At the PET-OMat-S (machine-learned potential) level, SnCdAg$_2$STe$_3$ (space group Cm) (-3% uniaxial strain along [010]) shows a cell volume per atom of 32 A^3/atom.
According to DFT (r2SCAN), Sn$_6$MgCa (space group P4/mmm) has a reflectivity at 450 nm of 79 %, a reflectivity at 550 nm of 84 %, a reflectivity at 633 nm of 86 % and a reflectivity at 650 nm of 86 %.